Computed values

Calculations on B2 TiOs with r2SCAN+SOC (remark: The undoped crystal's own electrons and holes change the coefficient by 10 μV/K or more up to 10²¹ per cm³ at 300 K, up to 10²¹ at 600 K and up to 10²¹ at 900 K, and the second set's often at heavier doping and lower temperature too. Those values hang on the overlap, and on giving electrons and holes the same relaxation time. HSE06 gives these bands no gap) yield a σ/τ at zero doping and T = 300 K of 310 ×10¹⁸ per Ω m s, a σ/τ at zero doping and T = 600 K of 310 ×10¹⁸ per Ω m s and a σ/τ at zero doping and T = 900 K of 310 ×10¹⁸ per Ω m s. With r2SCAN+SOC, we obtain for Au3SnP7 in P21/m, No. 11 (remark: The undoped crystal's own electrons and holes change the coefficient by 10 μV/K or more up to 10¹⁹ per cm³ at 300 K, up to 10²⁰ at 600 K and up to 10²⁰ at 900 K, and the second set's often at heavier doping and lower temperature too. Those values, of which some even have their sign reversed, hang on the gap, and on giving electrons and holes the same relaxation time. r2SCAN usually makes a gap too narrow. HSE06 gives these bands a gap of 0.47 eV) a σ/τ at zero doping and T = 300 K of 0.19 ×10¹⁸ per Ω m s, a σ/τ at zero doping and T = 600 K of 1.7 ×10¹⁸ per Ω m s and a σ/τ at zero doping and T = 900 K of 4.3 ×10¹⁸ per Ω m s. Calculations on AuGe2S2 in C2/m with r2SCAN+SOC (remark: The undoped crystal's own electrons and holes change the coefficient by 10 μV/K or more up to 10²¹ per cm³ at 300 K, up to 10²¹ at 600 K and up to 10²¹ at 900 K, and the second set's often at heavier doping and lower temperature too. Those values hang on the overlap, and on giving electrons and holes the same relaxation time. r2SCAN can close a real gap. HSE06 gives these bands no gap) yield a σ/τ at zero doping and T = 300 K of 110 ×10¹⁸ per Ω m s, a σ/τ at zero doping and T = 600 K of 110 ×10¹⁸ per Ω m s and a σ/τ at zero doping and T = 900 K of 110 ×10¹⁸ per Ω m s. Calculations on BiGeTe3 in C2/m, No. 12 with r2SCAN+SOC (remark: The undoped crystal's own electrons and holes change the coefficient by 10 μV/K or more up to 10²⁰ per cm³ at 300 K, up to 10²¹ at 600 K and up to 10²¹ at 900 K, and the second set's often at heavier doping and lower temperature too. Those values, of which some even have their sign reversed, hang on the overlap, and on giving electrons and holes the same relaxation time. r2SCAN can close a real gap. HSE06 gives these bands no gap) yield a relaxation-time-normalized electrical conductivity of the undoped crystal along its most conductive axis at 600 K of 53 ×10¹⁸ per Ω m s and a relaxation-time-normalized electrical conductivity of the undoped crystal along its most conductive axis at 900 K of 80 ×10¹⁸ per Ω m s. Calculations on TmP5 in P21/m with r2SCAN+SOC (remark: The undoped crystal's own electrons and holes change the coefficient by 10 μV/K or more up to 10¹⁹ per cm³ at 600 K and up to 10²⁰ at 900 K, and the second set's often at heavier doping and lower temperature too. Those values, of which some even have their sign reversed, hang on the gap, and on giving electrons and holes the same relaxation time. r2SCAN usually makes a gap too narrow. In the DFT code and without spin-orbit coupling, HSE06 gives these bands a gap of 0.69 eV) yield a relaxation-time-normalized electrical conductivity of the undoped crystal along its most conductive axis at 300 K of 0.0036 ×10¹⁸ per Ω m s, a relaxation-time-normalized electrical conductivity of the undoped crystal along its most conductive axis at 600 K of 0.23 ×10¹⁸ per Ω m s, a relaxation-time-normalized electrical conductivity of the undoped crystal along its most conductive axis at 900 K of 1.2 ×10¹⁸ per Ω m s, an undoped conductivity-to-relaxation-time ratio in the second most conductive principal direction at 300 K of 0.0025 ×10¹⁸ per Ω m s, an undoped conductivity-to-relaxation-time ratio in the second most conductive principal direction at 600 K of 0.15 ×10¹⁸ per Ω m s and an undoped conductivity-to-relaxation-time ratio in the second most conductive principal direction at 900 K of 0.74 ×10¹⁸ per Ω m s. With HSE06+SOC, we obtain for Li2NbO3 in C2/m, No. 12 a relaxation-time-normalized electrical conductivity of the undoped crystal along its most conductive axis at 900 K of 0.00052 ×10¹⁸ per Ω m s, an undoped conductivity-to-relaxation-time ratio in the second most conductive principal direction at 900 K of 0.00037 ×10¹⁸ per Ω m s and a σ3/τ (undoped, 900 K) of 0.00035 ×10¹⁸ per Ω m s. With r2SCAN+SOC, we obtain for half-Heusler YNiBi (remark: The undoped crystal's own electrons and holes change the coefficient by 10 μV/K or more up to 10¹⁸ per cm³ at 300 K, up to 10¹⁹ at 600 K and up to 10²⁰ at 900 K, and the second set's often at heavier doping and lower temperature too. Those values, of which some even have their sign reversed, hang on the gap, and on giving electrons and holes the same relaxation time. HSE06 gives these bands a gap of 0.17 eV) a σ/τ at zero doping and T = 300 K of 0.064 ×10¹⁸ per Ω m s, a σ/τ at zero doping and T = 600 K of 1.3 ×10¹⁸ per Ω m s and a σ/τ at zero doping and T = 900 K of 4.4 ×10¹⁸ per Ω m s. With r2SCAN+SOC, we obtain for CaP7 in P21/c, No. 14 (remark: The undoped crystal's own electrons and holes change the coefficient by 10 μV/K or more up to 10¹⁸ per cm³ at 900 K, and the second set's often at heavier doping and lower temperature too. Those values hang on the gap, and on giving electrons and holes the same relaxation time. r2SCAN usually makes a gap too narrow. HSE06 gives these bands a gap of 1.62 eV) a relaxation-time-normalized electrical conductivity of the undoped crystal along its most conductive axis at 600 K of 8.8e-05 ×10¹⁸ per Ω m s, a relaxation-time-normalized electrical conductivity of the undoped crystal along its most conductive axis at 900 K of 0.0069 ×10¹⁸ per Ω m s, an undoped conductivity-to-relaxation-time ratio in the second most conductive principal direction at 600 K of 8.3e-05 ×10¹⁸ per Ω m s, an undoped conductivity-to-relaxation-time ratio in the second most conductive principal direction at 900 K of 0.0068 ×10¹⁸ per Ω m s, a σ3/τ (undoped, 600 K) of 4.8e-05 ×10¹⁸ per Ω m s and a σ3/τ (undoped, 900 K) of 0.0038 ×10¹⁸ per Ω m s. Calculations on Ag2HgSiSe4 in I-42m with r2SCAN+SOC (remark: The undoped crystal's own electrons and holes change the coefficient by 10 μV/K or more up to 10¹⁹ per cm³ at 600 K and up to 10²⁰ at 900 K, and the second set's often at heavier doping and lower temperature too. Those values, of which some even have their sign reversed, hang on the gap, and on giving electrons and holes the same relaxation time. r2SCAN usually makes a gap too narrow. HSE06 gives these bands a gap of 0.94 eV) yield a σa/τ (undoped, 300 K) of 0.0038 ×10¹⁸ per Ω m s, a σa/τ (undoped, 600 K) of 0.25 ×10¹⁸ per Ω m s, a σa/τ (undoped, 900 K) of 1.2 ×10¹⁸ per Ω m s, a σcc/τ at zero doping and T = 300 K of 0.0022 ×10¹⁸ per Ω m s, a σcc/τ at zero doping and T = 600 K of 0.15 ×10¹⁸ per Ω m s and a σcc/τ at zero doping and T = 900 K of 0.70 ×10¹⁸ per Ω m s. Calculations on YSb3S6 in P21/m, No. 11 with HSE06+SOC yield a σ/τ at zero doping and T = 900 K of 0.00071 ×10¹⁸ per Ω m s. Calculations on clinosafflorite (CoAs2) with r2SCAN+SOC (remark: The undoped crystal's own electrons and holes change the coefficient by 10 μV/K or more up to 10¹⁸ per cm³ at 300 K, up to 10²⁰ at 600 K and up to 10²⁰ at 900 K, and the second set's often at heavier doping and lower temperature too. Those values, of which some even have their sign reversed, hang on the gap, and on giving electrons and holes the same relaxation time. r2SCAN usually makes a gap too narrow. HSE06 gives these bands a gap of 0.28 eV) yield a σ3/τ (undoped, 300 K) of 0.025 ×10¹⁸ per Ω m s, a σ3/τ (undoped, 600 K) of 0.85 ×10¹⁸ per Ω m s and a σ3/τ (undoped, 900 K) of 3.3 ×10¹⁸ per Ω m s. Calculations on YSeS in Immm with HSE06+SOC yield a σa/τ (undoped, 600 K) of 6.5e-05 ×10¹⁸ per Ω m s, a σa/τ (undoped, 900 K) of 0.0061 ×10¹⁸ per Ω m s, a relaxation-time-normalized electrical conductivity of the undoped crystal parallel to the b axis at 600 K of 0.00043 ×10¹⁸ per Ω m s, a relaxation-time-normalized electrical conductivity of the undoped crystal parallel to the b axis at 900 K of 0.040 ×10¹⁸ per Ω m s, a σcc/τ at zero doping and T = 600 K of 2.1e-06 ×10¹⁸ per Ω m s and a σcc/τ at zero doping and T = 900 K of 0.00020 ×10¹⁸ per Ω m s. Calculations on AgRhSe2 in R-3m, No. 166 with r2SCAN+SOC (remark: The undoped crystal's own electrons and holes change the coefficient by 10 μV/K or more up to 10¹⁸ per cm³ at 300 K, up to 10²⁰ at 600 K and up to 10²⁰ at 900 K, and the second set's often at heavier doping and lower temperature too. Those values, of which some even have their sign reversed, hang on the gap, and on giving electrons and holes the same relaxation time. r2SCAN usually makes a gap too narrow. HSE06 gives these bands a gap of 0.70 eV) yield a σa/τ (undoped, 300 K) of 0.011 ×10¹⁸ per Ω m s, a σa/τ (undoped, 600 K) of 0.63 ×10¹⁸ per Ω m s, a σa/τ (undoped, 900 K) of 3.1 ×10¹⁸ per Ω m s, a σcc/τ at zero doping and T = 300 K of 0.014 ×10¹⁸ per Ω m s, a σcc/τ at zero doping and T = 600 K of 0.81 ×10¹⁸ per Ω m s and a σcc/τ at zero doping and T = 900 K of 3.8 ×10¹⁸ per Ω m s. With r2SCAN+SOC, we obtain for Pb3Ti2O7 in I4/mmm, No. 139 a σa/τ (undoped, 900 K) of 0.00028 ×10¹⁸ per Ω m s and a σcc/τ at zero doping and T = 900 K of 1.2e-05 ×10¹⁸ per Ω m s. With r2SCAN+SOC, we obtain for Ba2SrCaTe4 in P2/m a σ/τ at zero doping and T = 900 K of 0.00029 ×10¹⁸ per Ω m s. With r2SCAN+SOC, we obtain for HfTi2Pd4As4 in Pm, No. 6 (remark: The undoped crystal's own electrons and holes change the coefficient by 10 μV/K or more up to 10²⁰ per cm³ at 300 K, up to 10²¹ at 600 K and up to 10²¹ at 900 K, and the second set's often at heavier doping and lower temperature too. Those values, of which some even have their sign reversed, hang on the overlap, and on giving electrons and holes the same relaxation time. r2SCAN can close a real gap. HSE06 gives these bands no gap) a σ3/τ (undoped, 300 K) of 7.1 ×10¹⁸ per Ω m s, a σ3/τ (undoped, 600 K) of 8.9 ×10¹⁸ per Ω m s and a σ3/τ (undoped, 900 K) of 10 ×10¹⁸ per Ω m s. With r2SCAN+SOC, we obtain for La2CuS4 in P21/c, No. 14 a relaxation-time-normalized electrical conductivity of the undoped crystal along its most conductive axis at 900 K of 0.00016 ×10¹⁸ per Ω m s, an undoped conductivity-to-relaxation-time ratio in the second most conductive principal direction at 900 K of 0.00012 ×10¹⁸ per Ω m s and a σ3/τ (undoped, 900 K) of 5.2e-05 ×10¹⁸ per Ω m s. Calculations on Bi3O3S in R-3, No. 148 with r2SCAN+SOC (remark: The undoped crystal's own electrons and holes change the coefficient by 10 μV/K or more up to 10²¹ per cm³ at 300 K, up to 10²¹ at 600 K and up to 10²¹ at 900 K, and the second set's often at heavier doping and lower temperature too. Those values hang on the overlap, and on giving electrons and holes the same relaxation time. r2SCAN can close a real gap. HSE06 gives these bands no gap) yield a σa/τ (undoped, 300 K) of 55 ×10¹⁸ per Ω m s, a σa/τ (undoped, 600 K) of 59 ×10¹⁸ per Ω m s, a σa/τ (undoped, 900 K) of 60 ×10¹⁸ per Ω m s, a σcc/τ at zero doping and T = 300 K of 35 ×10¹⁸ per Ω m s, a σcc/τ at zero doping and T = 600 K of 40 ×10¹⁸ per Ω m s and a σcc/τ at zero doping and T = 900 K of 43 ×10¹⁸ per Ω m s. Calculations on MgB7 in Imma, No. 74 with r2SCAN+SOC yield a σa/τ (undoped, 900 K) of 0.00048 ×10¹⁸ per Ω m s, a relaxation-time-normalized electrical conductivity of the undoped crystal parallel to the b axis at 900 K of 0.00081 ×10¹⁸ per Ω m s and a σcc/τ at zero doping and T = 900 K of 0.00028 ×10¹⁸ per Ω m s. Calculations on SrCaZnBi2 in Cmc21, No. 36 with HSE06+SOC yield a σ/τ at zero doping and T = 300 K of 4.0 ×10¹⁸ per Ω m s, a σ/τ at zero doping and T = 600 K of 5.6 ×10¹⁸ per Ω m s and a σ/τ at zero doping and T = 900 K of 7.7 ×10¹⁸ per Ω m s. Calculations on Ag5(PO4)Se in P4/nmm, No. 129 with r2SCAN+SOC (remark: The undoped crystal's own electrons and holes change the coefficient by 10 μV/K or more up to 10¹⁸ per cm³ at 600 K and up to 10¹⁹ at 900 K, and the second set's often at heavier doping and lower temperature too. Those values hang on the gap, and on giving electrons and holes the same relaxation time. r2SCAN usually makes a gap too narrow. HSE06 gives these bands a gap of 1.34 eV) yield a σa/τ (undoped, 600 K) of 0.018 ×10¹⁸ per Ω m s, a σa/τ (undoped, 900 K) of 0.23 ×10¹⁸ per Ω m s, a σcc/τ at zero doping and T = 600 K of 0.012 ×10¹⁸ per Ω m s and a σcc/τ at zero doping and T = 900 K of 0.16 ×10¹⁸ per Ω m s. With HSE06+SOC, we obtain for As2SeS2 in R-3m, No. 166 a σa/τ (undoped, 600 K) of 0.00023 ×10¹⁸ per Ω m s, a σa/τ (undoped, 900 K) of 0.018 ×10¹⁸ per Ω m s, a σcc/τ at zero doping and T = 600 K of 6.9e-05 ×10¹⁸ per Ω m s and a σcc/τ at zero doping and T = 900 K of 0.0057 ×10¹⁸ per Ω m s. Calculations on BaCu2SnS4 in P3121 with r2SCAN+SOC (remark: The undoped crystal's own electrons and holes change the coefficient by 10 μV/K or more up to 10¹⁹ per cm³ at 900 K, and the second set's often at heavier doping and lower temperature too. Those values, of which some even have their sign reversed, hang on the gap, and on giving electrons and holes the same relaxation time. r2SCAN usually makes a gap too narrow. HSE06 gives these bands a gap of 1.60 eV) yield a σ/τ at zero doping and T = 600 K of 0.0030 ×10¹⁸ per Ω m s and a σ/τ at zero doping and T = 900 K of 0.062 ×10¹⁸ per Ω m s. With HSE06+SOC, we obtain for BaCuAs in P63/mmc, No. 194 a σa/τ (undoped, 300 K) of 0.25 ×10¹⁸ per Ω m s, a σa/τ (undoped, 600 K) of 1.7 ×10¹⁸ per Ω m s, a σa/τ (undoped, 900 K) of 4.4 ×10¹⁸ per Ω m s, a σcc/τ at zero doping and T = 300 K of 0.081 ×10¹⁸ per Ω m s, a σcc/τ at zero doping and T = 600 K of 0.62 ×10¹⁸ per Ω m s and a σcc/τ at zero doping and T = 900 K of 1.6 ×10¹⁸ per Ω m s.